formula  symmetry  theory  total magnetic moment per formula unit [μB]
Sr2HfS4  Pbam  DFT (r2SCAN)  0.00
In2SnTa2O6  C2/m  hybrid DFT (HSE06)  0.00
Zr2CN  C2/m  DFT (r2SCAN)  0.00
zinc-blende MgS  -  hybrid DFT (HSE06)  0.00
Sc2AgSe  Cmcm  DFT (r2SCAN)  0.00
Ba2MnFeO6  Fm-3m  r2SCAN+U  7.91
Ta2NiB2Se  Pmmn  r2SCAN+rVV10  0.00
HfTi4Bi4  I4/m  DFT-PBEsol  0.00
ScGa3O3N2  P63/mmc  hybrid DFT (HSE06)  0.00
NaMnRhSe3  Cmcm  DFT (r2SCAN)  0.00
HfZr2C3  P-3m1  DFT (r2SCAN)  0.00
FeAl  Pm-3m  revPBE+D3  0.7